Simulation summary

## Hf2Ir2Zn (space group P4/mbm)
PET-OMat-S (machine-learned potential) results
unit-cell volume (10 atoms): 183.4 Å³